DFT results

| Crystal | Symmetry | Theory | Remark | Magnetic moment [μB/formula unit] |
|---|---|---|---|---|
| ZrTe2 | Fd-3m | r2SCAN meta-GGA | - | 0.00 |
| Zr3NiC4 | Immm | r2SCAN meta-GGA | - | 0.41 |
| Fe2Ni2Al | R-3m | TM | another spin order may be lower | 5.87 |
| CsPt3In4Ga2 | P3m1 | r2SCAN+rVV10 | - | 0.00 |
| rhombohedral BiFeO3 | R3c | DFT (PBEsol) | not the ground state | 3.98 |
| Cs3Eu2Cl9 | P-3m1 | r2SCAN+rVV10 | the magnetic order is undecided | 12.00 |
| TiAsSe | C2/m | r2SCAN+rVV10 | - | 0.00 |
| CoNi5 | P2/m | vdW-DF-cx | another spin order may be lower | 4.73 |
| CoNiSn2 | Pmm2 | DFT (PBE) | - | 0.44 |
| Mn2Ir | Cmmm | r2SCAN meta-GGA | - | 0.00 |
| La2ZnPtO6 | P2_1/c | r2SCAN meta-GGA | - | 0.00 |
| TiReFeIr | P4mm | DFT-LDA | doubtful; another spin order may be lower | 0.98 |
| AgTiF6 | C2 | r2SCAN meta-GGA | the magnetic order is undecided | 1.00 |
| Eu3Cu2Se4 | Pnnm | r2SCAN meta-GGA | - | 21.00 |
| BaPbTi2O6 | I4mm | r2SCAN meta-GGA | - | 0.00 |
| NaTa3O8 | Ibam | r2SCAN meta-GGA | - | 0.00 |
| PbSnBr4 | Pmc2_1 | r2SCAN+rVV10 | - | 0.00 |
| sodium cobalt oxide | Pmmn | DFT (PBEsol) | another spin order may be lower | 0.64 |
| YCuGaSi | Cmcm | r2SCAN meta-GGA | - | 0.00 |
| BaLaThAu3Bi4 | Cc | r2SCAN meta-GGA | - | 0.00 |
| Ni2ZrRuCl12 | P312 | r2SCAN+U+rVV10 | the magnetic order is undecided | 2.00 |
| Ba15Zr4Ti12SnO48 | R3m | HSE06 hybrid DFT | - | 0.00 |
| CaFeOTe | Cmcm | DFT (PBEsol) | - | 0.00 |
| NiCu | I41/amd | r2SCAN meta-GGA | - | 0.5 |
| rhombohedral K2Sn2O3 | R-3m | r2SCAN+rVV10 | - | 0.00 |
| C7H8BrCuNO | P-1 | r2SCAN+rVV10 | - | 0.00 |
| Zr3O | Imma | r2SCAN meta-GGA | - | 0.00 |
| rock-salt zirconium monoarsenide | - | DFT (PBE) | - | 0.00 |
| AgTl4MnF9 | Pmc21 | r2SCAN meta-GGA | another spin order may be lower | 3.0 |
| Ca2CoPt3 | C2/m | TM | - | 0.00 |
| cubic double perovskite barium iron molybdate | - | r2SCAN meta-GGA | - | 4.0 |
| KNpTe2 | R-3m | r2SCAN+rVV10 | - | 4.0 |